First-principles data

Compound, Space group, Functional, Result
calcium lanthanum gallium nitride (Ca2LaGaN), Cmmm, HSE06, unit cell volume 241.1 Å³; number of formula units Z 2
gallium aluminum antimonide (Ga2AlSb3), Cm, SOGGA, unit cell volume (Z = 4) 684.3 Å³